Calculated properties

Crystal, Space group, Functional, Result
SnGeSe4, Cmmm, GGA-PBE, conventional cell volume (12 atoms) 319.6 Å³; volume per atom 26.63 Å³
HfSiO4, P-4m2, GGA-PBE, conventional cell volume 62.56 Å³; number of formula units Z 1
Ba(SeCN)2, C2/c, HSE, conventional cell volume (28 atoms) 676.8 Å³
YSc4Hf, Amm2, r²SCAN, conventional cell volume 306.6 Å³; number of formula units Z 2; volume per atom 25.55 Å³
CdMn2ZrO6, R3, r²SCAN, "conventional cell volume (hexagonal axes, 30 atoms) 341.9 Å³"
fluorite-type CoSi2, Fm-3m, GGA-PBEsol, conventional cell volume (Z = 4) 149.9 Å³
vacancy-ordered double perovskite Cs2SnI6, -, r2SCAN+rVV10, conventional cell volume 1566 Å³; number of atoms in the cell 36
Pt6AgAuB2, P6/mmm, r²SCAN, conventional cell volume 146.6 Å³; number of atoms in the cell 10; volume per atom 14.66 Å³
BaYCuTe3, Cmcm, r2SCAN+rVV10, conventional cell volume 743.3 Å³; number of formula units Z 4
KBi3O6, R3, r²SCAN, "conventional cell volume (hexagonal axes, 30 atoms) 503.7 Å³"
Ru2Cu, P63/mmc, TPSS, conventional cell volume (6 atoms) 79.07 Å³; volume per atom 13.18 Å³
AgCuZnSiS4, Pc, HSE, conventional cell volume (Z = 2) 314.7 Å³